Calculated properties

Formula	Symmetry	Case	Theory	Volume [Å^3/atom]
zinc zirconium fluoride ZnZrF6	#163	-	OFR2	13.5
palladium platinum nickel germanide PdPt2NiGe2	#156	at 3 GPa	DFT-LDA	14.3
magnesium tin telluride MgSnTe2	#166	-	WC	29.2
Zr-Nb-Zn compound Zr6NbZn	#69	-	r2SCAN meta-GGA	21.3
AgInTeS	#24	+2% uniaxial strain along [100]	PBEsol+D3(BJ)	27.1
Ba2InTeSe5	#36	-	r²SCAN+rVV10	30.4
MnTeSe4	C2/m	-	r²SCAN+rVV10	24.4
AuSbSe	#12	-	MACE-MPA-0 (machine-learned potential)	26.6
strontium zinc oxide Sr2ZnO3	#62	+1% biaxial strain in the (100) plane	r2SCAN meta-GGA	14.8
Y-Nb-Al compound YNb2Al4	#139	-	r2SCAN meta-GGA	18.5
sodium iron aluminum hydride NaFeAlH6	#149	+0.75% biaxial strain in the (0001) plane	HSE06 hybrid DFT	9.1
RhPtB	Pmn21	-	r2SCAN meta-GGA	12.4
Rb3ICl2F6	C2/m	-	r2SCAN meta-GGA	26.8
ordered Al0.5Ga0.5N	#164	-	r2SCAN meta-GGA	8.8
sodium tantalum bismuth oxide Na2TaBiO6	#146	-	MACE-MPA-0 (machine-learned potential)	13.0
BaMgAl3	F222	-	r²SCAN+D3(BJ)-ATM	24.9